First-principles data

amorphous B40Mo38W12Ti10 / r2SCAN (remark: a learned potential made the glass) / density (d) 9.326 g/cc / average atomic coordination 11.4 / average bond length 2.575 Å / E_form -0.151 eV atom⁻¹
RhGeTe in Pbca / r2SCAN / average volume of rhodium atoms by Bader partitioning 17.7 Å3 / average volume of germanium atoms by Bader partitioning 16.5 Å3 / average volume of tellurium atoms by Bader partitioning 25.4 Å3